We ran r²SCAN+rVV10 on C2H7N4O5PZn (P2_1/c) and found that its hole density of states mass is 18 m_e, its effective density of valence states at 300 K is 1.8e+21 per cm³ and its distance to the next valence band is 0.00 eV.
When AgPSe3F6 (C2/m) is calculated with r²SCAN+rVV10, the hole density of states mass is 3.4 m_e, the effective density of valence states at 300 K is 1.6e+20 per cm³ and the distance to the next valence band is 0.00 eV.
We ran r²SCAN+rVV10 on KSnBr2F (P21/m) and found that its hole density of states mass is 2.6 m_e, its effective density of valence states at 300 K is 1e+20 per cm³ and its distance to the next valence band is 0.15 eV.
When MnAg2P2S6 (C2/c) is calculated with r²SCAN+rVV10, the hole density of states mass is 6.2 m_e, the effective density of valence states at 300 K is 3.9e+20 per cm³ and the distance to the next valence band of its spin is 0.00 eV.